{"compound": "Sc2Pt9Zn", "space_group": "P4/mmm", "method": "r2SCAN", "3d-projected local density of states at the Fermi level per eV per scandium atom": 0.24, "5d-projected local density of states at the Fermi level per eV per platinum atom": 0.80, "3d-projected local density of states at the Fermi level per eV per zinc atom": 0.013}